r2SCAN gives a (10-10)-oriented CaCu5-type Pt5Nd surface (outermost layer a half layer of NdPt, subsurface Pt) a WF of 3.4 eV.

r2SCAN predicts that a (001)-oriented ZnAu2AgMg2Sc2 surface (P-4m2, no. 115) (outermost layer ScMg, subsurface AuZn) has a WF of 3.4 eV.

PBEsol predicts that the (120) surface of Ti2TaO2N (Amm2) has a WF of 3.7 eV.

r2SCAN predicts that the (01-12) surface of Mg3Rh3Ge (R-3m) has a WF of 4.0 eV.

PBEsol gives a (100)-oriented Ti2WHfO8 surface (Cmmm, no. 65) (9.9 Å film) (remark: doubtful: the cells may differ in a second way, such as a distortion that only some of them made, so their differences needn't come from the stated change) a WF of 4.4 eV.

LDA predicts that a (10-10)-oriented SnPd surface (P63/mmc, no. 194) (14.1 Å film) has a WF of 4.5 eV.

r2SCAN predicts that the (201) surface of NbNiIr (Pnma) (no spin) has a WF of 4.2 eV.

rev-vdW-DF2 predicts that a (0001)-oriented 1T-TiSe2 surface has a WF of 5.6 eV.

r2SCAN predicts that a (111)-oriented Ga8As7N surface (F-43m, no. 216) (outermost layer 3 Ga, subsurface 4 As) has a WF of 4.3 eV.

r2SCAN predicts that a (010) film of Hf4O (about 14 Å thick) has a WF of 3.5 eV.

r2SCAN predicts that the (010) surface of Er4Pt9Al24 (P-1) (ending in Er over PtAl, Al, 2 Al, PtAl, Al, Al, PtAl, 2 Al, Al, PtAl, Er, Al and PtAl2) has a WF of 4.1 eV.

r2SCAN gives a (01-12)-oriented Os3Ce2Si surface (R-3m, no. 166) a WF of 3.5 eV.

r2SCAN predicts that the (001) surface of PuRh2Si2 (I4/mmm) (ending in Pu over Si) has a WF of 2.7 eV.

r2SCAN gives the (001) surface of D023 MnPd3 (I4/mmm) (ending in 2 Pd over MnPd) a WF of 4.9 eV.

r2SCAN predicts that a (10-10) slab of GaFe3 (about 13 Å thick, with Co for the outermost Fe) has a WF of 4.8 eV.

r2SCAN predicts that the (102) surface of Rh2InGa (P4/mmm) has a WF of 4.8 eV.

r2SCAN predicts that the (110) surface of Sc2Rh5AlB2 (P4/mbm) (ending in Sc (out of ScRh2) over 2 Rh) has a WF of 4.4 eV.

r²SCAN+rVV10 gives a (110)-oriented AuLaBa2 surface (P4mm, no. 99) (13.8 Å film) a WF of 2.4 eV.

r2SCAN gives a (01-18)-oriented Mo2TiC2 surface (R-3m, no. 166) a WF of 3.9 eV.

r2SCAN gives a (010)-oriented Ag2IrSc3 surface (Cmmm, no. 65) (outermost layer Sc2IrAg, subsurface Sc2Ag2) a WF of 3.5 eV.

r2SCAN gives the (001) surface of Ni3Sn2 (Pnma) (ending in Sn over 3 Ni) a WF of 4.7 eV.

r2SCAN predicts that the (10-10) surface of CaSb (P63/mmc) (12.3 Å film) (remark: doubtful) has a WF of 3.1 eV.

r2SCAN gives a (110)-oriented Hg9Rh4Sm11 surface (Cmmm, no. 65) a WF of 3.0 eV.

r2SCAN gives a (100)-oriented AlRh2Sc surface (Fm-3m, no. 225) (outermost layer ScAl, subsurface 2 Rh) a WF of 3.4 eV.

r2SCAN predicts that the (11-20) surface of Sc6RhTe2 (P-62m) (ending in Sc over 2 Sc) has a WF of 3.2 eV.

r2SCAN gives a (110)-oriented Fe9Cu9S16 surface (P-42m, no. 111) (outermost layer Cu2Fe2S4, subsurface Cu3Fe3S4) a WF of 5.4 eV.

LDA predicts that the (001) surface of Rh4InSe8 (F-43m) (10.5 Å film) has a WF of 5.5 eV.

r2SCAN predicts that the (101) surface of AgAu4 (I4/m) has a WF of 4.6 eV.

r²SCAN+rVV10 gives a (001)-oriented La6SiP2Se3 surface (C2/m, no. 12) (outermost layer a half layer of P, subsurface La, Se, La and P) a WF of 3.0 eV.

TM predicts that a sheet of Zr2TaS6 (C2/m) (2 layers) has a WF of 5.3 eV.

r2SCAN predicts that a (100)-oriented Ir8Ca4As7 surface (P21/m, no. 11) (outermost layer As, subsurface CaAs) has a WF of 3.9 eV.

PBEsol predicts that the (10-11) surface of HfMn6Sn6 (P6/mmm) (4.1 Å film) has a WF of 4.5 eV.